First-principles data

compound  space group  method  result
LiNiBO3  P-6  r2SCAN+U  cell volume V (Z = 3) 167.2 Å³; volume per atom 9.290 Å³
TeSe2  C2  r²SCAN  cell volume V (6 atoms) 185.8 Å³
CHfN2Ti2  I4/mmm, No. 139  PBE  cell volume V (12 atoms) 128.1 Å³; volume per atom 10.68 Å³
F6FeRb3  Fm-3m, No. 225  r2SCAN+U  cell volume V 752.4 Å³; number of formula units Z 4
Ge2HfO9Sr3  P-3m1, No. 164  r²SCAN  cell volume V (Z = 1) 178.5 Å³
Ba4Cu3Zn  Pmm2, No. 25  HSE06  cell volume V (8 atoms) 291.1 Å³
In3Pd4Sn3  P-1, No. 2  PBEsol  cell volume V (20 atoms) 402.2 Å³; volume per atom 20.11 Å³
Al3C3Hf2V4  C2/c, No. 15  r²SCAN  cell volume V 624.5 Å³; number of atoms in the cell 48; volume per atom 13.01 Å³
Al4CoCuMg2  Amm2, No. 38  r²SCAN  cell volume V (16 atoms) 253.1 Å³; volume per atom 15.82 Å³
AlGaSe3  Cc, No. 9  HISS  cell volume V (Z = 4) 556.2 Å³; volume per atom 27.81 Å³
LiCu2SbS4  I-4  PET-OMat-S (machine-learned potential)  cell volume V 325.8 Å³; number of atoms in the cell 16
PdNiGe2  P21/m  SevenNet-l3i5 (machine-learned potential)  cell volume V (Z = 2) 122.0 Å³; volume per atom 15.26 Å³